Calculated properties

Crystal, Space group, Method, Shear modulus [GPa], Young's modulus [GPa], Poisson ratio, Density [g/cm³], Hydrostatic bulk modulus [GPa], Universal anisotropy index
Sr5SbP2, I4/mcm, r²SCAN+rVV10, 28.1, 67.6, 0.20, 4.04, 37.5, 0.08
Bi2InSe4Cl, C2/m, r²SCAN+rVV10, 20.5, 51.9, 0.26, 7.02, 27.9, 2.7
strontium copper silver nitride (Sr2CuAgN), #123, r²SCAN, 31.2, 79.6, 0.27, 5.51, 57.8, 0.70
intermetallic NbRhPt4, #65, r²SCAN, 100, 267, 0.33, 17.7, 262, 0.22